First-principles data

[PET-OMAD-S (machine-learned potential)] Cs2PbBr4 (C2/m): unit-cell volume = 537.5 Å³, number of atoms in the cell = 14
[r²SCAN] MnSiON (Pca2₁, #29): unit-cell volume = 179.2 Å³, number of atoms in the cell = 16